Calculated properties

amorphous Ge–O (33.3 at.% Ge and 66.7 at.% O), Ag_Ge, site-averaged, E_F at VBM, μ from fcc Ag and elemental Ge by DFT-r2SCAN (remark: the same calculation in HSE06 failed its lab check; a learned potential made the glass) -> E_f (q = -1) 8.80 eV, E_f (q = -2) 11.76 eV
amorphous Al–Si–O (25 at.% Al, 12.5 at.% Si and 62.5 at.% O), Nb_Al, site-averaged, E_F at the VBM, referenced to bcc Nb and fcc Al by DFT-r2SCAN (remark: the same calculation in HSE06 failed its lab check; a learned potential made the glass) -> E_f (q = +2) -1.19 eV, E_f (q = +1) 0.38 eV, E_f (q = 0) 3.23 eV, E_f (q = -1) 6.87 eV